DFT results

We ran PBEsol+DMFT on CdNbPt₂ (P4/mmm, #123) and found that its Sommerfeld coefficient is 4.084 mJ/(mol K²).